First-principles data

r2SCAN+rVV10 run on RbNa2YI6 [No. 146] finished: shear modulus = 5 GPa, Young's modulus = 14 GPa
r2SCAN+U run on NiPdF5 [P-1] finished: bulk over shear modulus = 1.92, longitudinal sound speed = 3.82 km/s, transverse sound speed = 2.12 km/s, mean sound speed = 2.36 km/s, Debye temperature = 296 K, minimum lattice thermal conductivity = 0.80 W/(m K)
r²SCAN run on HfZnGe [No. 129] finished: field gradient Vzz (Hf) = 1.96 ×10²¹ V/m², field gradient's asymmetry (Hf) = 0.00, quadrupole coupling size (Hf) = 159 MHz, highest NQR line (Hf) = 34.1 MHz, field gradient Vzz (Zn) = -1.67 ×10²¹ V/m², field gradient's asymmetry (Zn) = 0.00
HSE06 run on bixbyite In2O3 [No. 206], complex formed by substitutional Ti on the In site and substitutional N on the O site finished: transition level above valence band (+3/+2) = 1.10 eV, transition level below conduction band (+3/+2) = 1.50 eV, transition level above valence band (+2/0) = 1.78 eV, transition level below conduction band (+2/0) = 0.82 eV
r²SCAN run on FeCo3 [No. 139] finished: energy of formation = -0.03 eV/atom
r2SCAN+rVV10 run on tetragonal rutile SnO2, [001] axis strained uniaxially by -2% finished: computed smallest direct gap = 1.777 eV; vs expt.: unstrained SnO2 (rutile, P42/mnm): band gap = 3.5 eV
r²SCAN run on NiCu2Al6 [I4/mmm] finished: density = 4.16 g/cm³, energy above competing phases = 27 meV/atom, cohesive energy = 4.08 eV/atom, states at Fermi level = 0.33 per eV per atom
r²SCAN run on Zr4Au3 [No. 139] finished: reflectance (450 nm) = 57 %, reflectance (550 nm) = 52 %, reflectance (633 nm) = 53 %, reflectance (650 nm) = 54 %
r²SCAN run on SrCu2O3 [No. 65] finished: field gradient Vzz (Sr) = -4.66 ×10²¹ V/m², field gradient's asymmetry (Sr) = 0.01, quadrupole coupling size (Sr) = 34.4 MHz, highest NQR line (Sr) = 5.73 MHz, field gradient Vzz (Cu) = 2.55 ×10²¹ V/m², field gradient's asymmetry (Cu) = 0.60
r2SCAN+U run on CuFe2(P2O7)2 [No. 14] finished: bulk over shear modulus = 1.41, longitudinal sound speed = 6.13 km/s, transverse sound speed = 3.70 km/s, mean sound speed = 4.09 km/s, Debye temperature = 521 K, minimum lattice thermal conductivity = 1.4 W/(m K)
r2SCAN + spin-orbit coupling run on InVO4 [I41/amd] finished: valence spin splitting = 0.00 meV, valence spin splitting coefficient α = 0.00 eV Å, conduction spin splitting = 0.00 meV, conduction spin splitting coefficient α = 0.00 eV Å
r²SCAN run on EuMnNH2 [No. 123] finished: interband ε2 (0.5 eV) = 44, interband ε2 (0.75 eV) = 18, interband ε2 (1 eV) = 14, interband ε2 (1.25 eV) = 11, interband ε2 (1.5 eV) = 9.7, interband ε2 (2 eV) = 8.1
HLE17 run on Zr2TiHfO8 [C222] finished: computed band gap = 2.96 eV
r²SCAN run on LaLuxSc1−xO3 (x = 0.75) [No. 62], random substitutional alloy finished: volume = 14.3 Å³/atom
r²SCAN run on Ca2MgAu2Ga3 [Cm] finished: interband ε2 (0.5 eV) = 61, interband ε2 (0.75 eV) = 45, interband ε2 (1 eV) = 31, interband ε2 (1.25 eV) = 22, interband ε2 (1.5 eV) = 21, interband ε2 (2 eV) = 20
HSE06 run on CrTi3C2N2 [No. 187], same cell size and shape as CrMo3C2N2 finished: computed band gap = 0.00 eV
r²SCAN run on Tl2CuF8 [No. 12] finished: mean electron mass = 0.43 m_e
derived from AMSET without the carriers' screening of phonons (r2SCAN's bands fitted to HSE06's, with spin-orbit coupling), and from the phonons' Boltzmann equation (r2SCAN) run on BeSnAsP [No. 9] finished: peak figure of merit with electrons at 900 K for the lattice scaled from 300 K = 0.36
r2SCAN+U and HSE06 run on K2Mn(SO4)2·2H2O [No. 2] finished: strongest infrared line = 1053 cm-1, strongest infrared line's intensity = 1608 km/mol, total infrared intensity = 13253 km/mol, highest polar longitudinal frequency = 3626 cm-1
r²SCAN run on Ca3Pd8Zn [No. 160] finished: nearest neighbours (Pd–Pd) = 2.64 Å, nearest neighbours (Pd–Zn) = 2.83 Å, nearest neighbours (Ca–Pd) = 3.01 Å
HSE06 run on Mn16O31Se [No. 8] (remark: the magnetic order is undecided) finished: net moment = 0.12 μB/atom
r2SCAN+rVV10 with HSE06 band edges run on Ca (111) in contact with tetragonal zirconia-type HfO2 (101) finished: electron barrier = 1.22 eV
r2SCAN+rVV10 with HSE06 band edges run on R-3m Cs2O (0001) covered by Fm-3m ThSe (100) (remark: this method failed a lab check: a barrier's change between two metals on one substrate) finished: electron barrier = 1.61 eV, hole barrier = 0.657 eV
HSE06+D3(BJ) run on TiS2 [No. 160] finished: lowest optical phonon at the zone centre (negative if imaginary) = 158.8 cm⁻¹
HSE06 run on Ba3CrTa2O9 [No. 12] finished: electronic permittivity = 4.43, refractive index = 2.11, birefringence = 0.035, reflectance below the gap = 0.127, electronic polarisability = 26.7 Å³ per formula unit
r2SCAN+U run on ilmenite-type NiMnO3 [R-3] finished: density = 5.67 g/cm³, energy above competing phases = -43 meV/atom
r²SCAN run on DyMg [No. 221] finished: interband ε2 (3 eV) = 9.4, interband ε2 (5 eV) = 4.4
r2SCAN+rVV10 run on BaPdS2 [Cmcm] finished: bulk over shear modulus = 2.19, longitudinal sound speed = 3.94 km/s, transverse sound speed = 2.10 km/s, mean sound speed = 2.34 km/s, Debye temperature = 238 K, minimum lattice thermal conductivity = 0.53 W/(m K)
HSE06 run on LaScIn4 [No. 191] finished: energy of formation = -0.51 eV/atom
PBEsol run on GaSbO4 [No. 13] finished: computed smallest direct gap = 1.316 eV
r2SCAN+rVV10 run on film of P63/mcm Zr5Si3 (10-10) on Fm-3m NaBr (100) (remark: this method failed a lab check: work of separation) finished: work of separation = 0.63 J/m²
r²SCAN run on LiTiON [No. 59] finished: hole mass (along b) = 0.16 m_e, hole mass (along a) = 0.82 m_e, hole mass (along c) = 17 m_e